Computed values

[r²SCAN] Ca2NiP2 [C2/m]: distance between the nearest nickel and phosphorus atoms = 2.18 Å, distance between the nearest calcium and phosphorus atoms = 2.93 Å